Calculated properties

Formula	Symmetry	System	Method	Remark	Result	expt.
LaNi$_{2}$GeSb	P4/nmm	(110) surface, 6.4 Å film	GGA-PBEsol	-	calculated electronic band gap 0.00 eV	-
TiVN2	I41/amd	double counting: following, bands: r2scan, kelvin: 600	r²SCAN+DMFT at 600 K, paramagnetic	-	band gap of the paramagnetic state from DMFT 0.0 eV	-
Ba4Au2CuAgAs4	Imm2	-	HSEsol	-	calculated electronic band gap 0.00 eV	-
zinc-blende MgSe	F-43m	+1.12% shear strain between [001] and [110]	PBEsol+D3(BJ)	-	average electron effective mass 0.19 mₑ	-
GeO	Pbcm	-	GW (G0W0 from r²SCAN)	-	calculated electronic band gap 3.58 eV	-
rock-salt CaO	-	Sc at the Ca position, 6.25% Sc	r²SCANh	-	calculated largest gap near E$_{F}$ 4.700 eV; calculated ε(lowest unoccupied) − ε(highest occupied) 0.000 eV	undoped CaO (rocksalt, Fm-3m): band gap = 6.9 eV
RbNa$_{2}$PS$_{4}$	P$\bar{4}$2$_{1}$c	-	r²SCAN+rVV10	-	formation energy relative to the convex hull 0.0 meV atom⁻¹; atomization energy per atom 3.48 eV per atom; mass density 2.56 g/cm3	-
NpNBr	R$\bar{3}$m	-	r²SCAN+rVV10	-	first-neighbor distance r(Np–N) 2.27 Å; first-neighbor distance r(Np–Br) 3.01 Å	-
BaAl$_{2}$Cl$_{8}$	P2/c	-	r²SCAN+rVV10	-	stiffness coefficient c$_{46}$ 0.7 GPa	-
maslovite (BiPtTe)	-	-	HSE	-	calculated electronic band gap 0.00 eV	BiPtTe (pyrite type): band gap = 0 eV (a metal, no gap)
CaHfRu6B4	Pmmm	-	r²SCAN	-	per-atom electron population of the occupied Hf(5d) states 2.7; Hf 5d-band center vs. E$_{F}$ (occupied states) -2.57 eV; per-atom electron population of the occupied Ru(4d) states 7.3; Ru 4d-band center vs. E$_{F}$ (occupied states) -2.76 eV; per-atom electron population of the occupied B(2p) states 2.4; B 2p-band center vs. E$_{F}$ (occupied states) -3.93 eV	-
Ca2MgRh4Ga3	P-4m2	-	r²SCAN	-	interband part of Im ε(ω) at a photon energy of 3 eV 10; interband part of Im ε(ω) at a photon energy of 5 eV 3.7	-
CaCoNp$_{2}$N$_{4}$	Cmcm	-	r²SCAN	-	absolute local spin moment on Co including SOC 1.83 μB; absolute local spin moment on Np including SOC 2.16 μB; absolute local spin moment on N including SOC 0.17 μB; net spin magnetisation including spin-orbit coupling 2.74 μB per formula unit	-
SnSe$_{5}$	C2/m	-	r²SCAN+rVV10	-	per-atom electron population of the occupied Sn(5s) states 1.3; normalized first moment of the occupied Sn 5s projected density of states about the VBM -7.72 eV; per-atom electron population of the occupied Sn(5p) states 2.1; per-atom electron population of the occupied Se(4p) states 4.2; normalized first moment of the occupied Se 4p projected density of states about the VBM -2.72 eV	-
B$_{5}$AlN$_{4}$P$_{2}$	R3	+1% biaxial strain in the (0001) plane	rSCAN	-	atomic volume 9.0 A^3/atom	-
Rb$_{2}$B$_{12}$H$_{12}$	Fm$\bar{3}$	-	r²SCAN	-	band gap pressure coefficient 147 meV/GPa; calculated volumetric deformation potential of the energy gap -1.77 eV; calculated dE_g^dir/d ln V -2.38 eV; bulk modulus −V(∂P/∂V) 12.1 GPa	-
CaIrAl	Pnma	-	r²SCAN	-	shear modulus G 33.5 GPa; E 90.3 GPa; Poisson ratio 0.35; mass density 7.46 g/cm3; bulk modulus −V(∂P/∂V) 98.7 GPa; universal anisotropy index A^U 1.4	-
CaVSi$_{2}$O$_{6}$	C2/c	at 600 K	r²SCAN+U	-	force from third-order IFCs as % of that from second-order IFCs at classical thermal displacements 20; percentage of the inverse lifetime of heat-carrying phonons due to four-phonon collisions 17; percent of lattice heat conduction due to interband phonon tunneling 19	-
SrAuSbTe$_{3}$	P2$_{1}$/m	-	r²SCAN+rVV10 shifted to the HSE06 gap	-	calculated optical absorption onset relative to E$_{g}$ 0.53 eV; absorption threshold for vertical transitions at α = 10 μm⁻¹ 1.74 eV; direct absorption coefficient at 589 nm 27 per μm; ideal solar cell efficiency for a 0.5 μm thick absorber with direct absorption only 19.6 %	-
Sr3Fe3SbSi2O14	P321	-	r²SCAN+U	without LO-TO splitting	ω$_{max}$(Γ) 987 cm-1	-
Cs2NaInF6	Fm-3m	-	r²SCAN	-	formation energy -3.02 eV per atom	-
alpha-P$_{3}$N$_{5}$	C2/c	N vacancy defect, site 8f at 0.13 0.36 0.19	DD-RSH-CAM	further charges may be stable	trap level E$_{t}$ − E$_{v}$ (+/0) 2.34 eV; trap depth E$_{c}$ − E$_{t}$ (+/0) 4.08 eV; trap level E$_{t}$ − E$_{v}$ (0/-) 3.26 eV; trap depth E$_{c}$ − E$_{t}$ (0/-) 3.16 eV; trap level E$_{t}$ − E$_{v}$ (-/2-) 5.26 eV; trap depth E$_{c}$ − E$_{t}$ (-/2-) 1.16 eV	-
PtIn	P6$_{3}$/mmc	-	r²SCAN	-	first-neighbor distance r(Pt–In) 2.75 Å	-
Sc$_{3}$Fe$_{7}$B$_{2}$	R$\bar{3}$m	-	r²SCAN	-	resistivity × MFP, worst axis 29.5 ×10⁻¹⁶ Ω m²; spin polarization P of the electric current 57 %	-